{"compound": "Co3Pt3Ni2", "space_group": "Fmmm", "method": "PBEsol", "remark": "another spin order may be lower", "magnetic moment per formula unit [μB]": 8.08}